Calculated properties

[r2SCAN+U+rVV10] KMoCl6 (potassium molybdenum chloride) (C2/c): theoretical band gap = 1.01 eV